[DFT (PBEsol)] Fe3Ni2 (R-3m) (remark: doubtful): magnetic moment = 2.61 μB/formula unit